Simulation summary

At the MS-B86bl level, Ta3Nb4 (space group I4/mmm) (-2.4% biaxial strain in the (001) plane) shows a volume of 17.4 Å³/atom.

At the r²SCAN shifted to the HSE06 gap level, CaAgVO4 (space group Pnma) shows a refractive index at long wavelengths of 2.04, an electronic permittivity of 4.15, a refractive index at 589 nm of 2.10, a birefringence at long wavelengths of 0.133, a birefringence at 589 nm of 0.159 and a Abbe number of 23.

According to r²SCAN+rVV10, orthorhombic Ta3RuS8 (space group Imm2) has a mean Bader basin volume (Ru) of 13.9 Å³, a mean Bader basin volume (Ta) of 12.3 Å³ and a mean Bader basin volume (S) of 22.0 Å³.

At the r²SCAN level, cubic HgAuMgSc (space group F-43m) shows an energy of formation of -0.60 eV/atom.

According to MS1, a neutral vacancy on the tin sublattice (site 5 of 6) in orthorhombic Si7GeSn6 (space group Imm2) (28-atom cell, chemical potentials of the pure elements) (remark: doubtful: it includes the strain energy of another functional's geometry) has a defect formation energy of 1.53 eV.

According to r²SCAN, monoclinic PtFeSc4 (space group C2/c) has a volume of 20.3 Å³/atom.

At the HSE06 + spin-orbit coupling level, electron transport in monoclinic IrSi3P3 (space group P21) shows a highest power factor over relaxation time (300 K) of 11 ×10¹⁰ W/(m K² s), a highest power factor over relaxation time (600 K) of 28 ×10¹⁰ W/(m K² s) and a highest power factor over relaxation time (900 K) of 38 ×10¹⁰ W/(m K² s).

At the r²SCAN level, tetragonal MnCuGdGe2 (space group I-4m2) (-3.6% (100) biaxial strain, out-of-plane dimension fixed) shows a lowest optical phonon at the zone centre (negative if imaginary) of 100.5 cm⁻¹.

According to r²SCAN shifted to the HSE06 gap, rhombohedral Na6OCl4 (space group R-3c) has a refractive index at long wavelengths of 1.57, an electronic permittivity of 2.48, a refractive index at 589 nm of 1.60, a birefringence at long wavelengths of 0.009, a birefringence at 589 nm of 0.012 and a Abbe number of 33.

At the r²SCAN + spin-orbit coupling level, orthorhombic Co2LaPN (space group Cmcm) shows a magnetic anisotropy constant of 0.29 MJ/m³ and a magnetic anisotropy energy of 0.062 meV per magnetic atom.

At the r²SCAN level, Zr3Sb (space group I-4) shows a density of 7.08 g/cm³, an energy above competing phases of -18 meV/atom, a cohesive energy of 5.48 eV/atom and a states at Fermi level of 0.60 per eV per atom.

According to r²SCAN, Th6Mn23-type Lu6Fe23 (space group Fm-3m) has a net moment of 1.87 μB/atom.

According to r²SCAN+rVV10, monoclinic SnY6Te3S2 (space group C2/m) has a mean Bader charge (Y) of 1.67 e, a mean Bader charge (Sn) of -2.11 e, a mean Bader charge (Te) of -1.46 e and a mean Bader charge (S) of -1.77 e.

According to r²SCAN, a (10-14) slab of rhombohedral Ta4C3 (space group R3m) has a surface energy of 2.75 J/m2.

According to HSE, monoclinic MnHgRbBr5 (space group C2/c) has a calculated band gap of 2.49 eV.

At the r²SCAN level, rhombohedral BiLa2CaO6 (space group R3) shows a field gradient Vzz (Ca) of 1.37 ×10²¹ V/m², a field gradient's asymmetry (Ca) of 0.00, a quadrupole coupling size (Ca) of 1.35 MHz, a highest NQR line (Ca) of 0.290 MHz, a field gradient Vzz (Bi) of -3.15 ×10²¹ V/m² and a field gradient's asymmetry (Bi) of 0.00.

According to r²SCAN, orthorhombic AlTiGe (space group Cmcm) has a plasma frequency of 4.33 eV, a rms Fermi velocity of 5.41 ×10⁵ m/s, a resistivity times mean free path of 15.3 ×10⁻¹⁶ Ω m², a lowest plasma frequency of 3.51 eV, a highest plasma frequency of 5.19 eV and a resistivity times mean free path along best axis of 10.5 ×10⁻¹⁶ Ω m².

According to r²SCAN, orthorhombic Al5Fe (space group Pmma) has a shear modulus of 50.9 GPa, a Young's modulus of 128 GPa, a Poisson ratio of 0.26, a density of 3.51 g/cm³, a hydrostatic bulk modulus of 77.5 GPa and a universal anisotropy index of 2.7.

According to r²SCAN, orthorhombic ordered AgIn0.5Al0.5 (space group Pmm2) has a width of hyperbolic range of 0.00 eV and a mean interband ε2 from 800 to 2500 nm of 51.

According to HSE, orthorhombic Al3GaSb3As (space group Pmm2) has a longest distance from As to its first shell of neighbours of 2.539 Å.

At the r²SCAN+rVV10 level, LiUCl6 (space group C2) shows a nearest neighbours (Li–Cl) of 2.52 Å and a nearest neighbours (U–Cl) of 2.52 Å.

According to r²SCAN, Ca3Mg2Al4 (space group C2/m) has a width of hyperbolic range of 0.00 eV and a mean interband ε2 from 800 to 2500 nm of 31.

At the r²SCAN level, orthorhombic ZnPt3La2 (space group Fmmm) shows a volume of 22.6 Å³/atom.

At the vdW-DF-cx level, orthorhombic NiLa (space group Cmcm) shows a density of states within about 0.2 eV of the Fermi level of 0.827 states/eV per atom and a mean Fermi velocity of 4.084 10⁵ m/s.

At the r²SCAN+rVV10 level, orthorhombic CuRb2Br2Cl2 (space group Cmce) shows a distance to the next valence band of its spin of 0.21 eV.

According to HISS, hexagonal Ti2Hf (space group P-62m) has a density of states within about 0.2 eV of the Fermi level of 0.494 states/eV per atom.

According to r²SCAN+U, CaFeP2O7 (space group P-1) (at 300 K) has a lattice thermal conductivity (a) of 2.1 W/(m K), a lattice thermal conductivity (b) of 1.5 W/(m K) and a lattice thermal conductivity (c) of 1.4 W/(m K).

At the r²SCAN with HSE06 band edges level, substitutional phosphorus on the silicon site in monoclinic Zn2GeSiN4 (space group P21) shows a transition level above valence band (+1/0) of 4.12 eV and a transition level below conduction band (+1/0) of 0.04 eV.

According to r²SCAN, orthorhombic RhRu3Ti4 (space group Pmmm) has a plasma frequency of 4.11 eV, a rms Fermi velocity of 5.07 ×10⁵ m/s, a resistivity times mean free path of 15.3 ×10⁻¹⁶ Ω m², a lowest plasma frequency of 3.37 eV, a highest plasma frequency of 4.63 eV and a resistivity times mean free path along best axis of 11.6 ×10⁻¹⁶ Ω m².

At the r²SCAN level, tetragonal TbBaSb (space group I4/mmm) shows a density of 6.37 g/cm³, an energy above competing phases of 39 meV/atom and a states at Fermi level of 0.76 per eV per atom.

At the r²SCAN+U level, monoclinic CuTiP2O8 (space group P21/m) shows a net moment of 0.00 μB/atom.

At the r²SCAN+rVV10 level, C8H8HgN4S2 (space group Fdd2) shows an electrons per atom (filled shells, Hg 5d) of 9.9, a band centre from the valence band top (filled shells, Hg 5d) of -5.69 eV, an electrons per atom (filled shells, C 2p) of 2.6, a band centre from the valence band top (filled shells, C 2p) of -4.83 eV, an electrons per atom (filled shells, N 2p) of 3.5 and a band centre from the valence band top (filled shells, N 2p) of -3.49 eV.